{"compound": "cubic Cl3HLi4", "space_group": "Pm-3m, no. 221", "method": "PET-OMAD-S (machine-learned potential)", "remark": "doubtful: the cell and its end members may not have kept one structure", "energy of mixing from LiCl and LiH in the Fm-3m structure [meV/atom]": 75.83}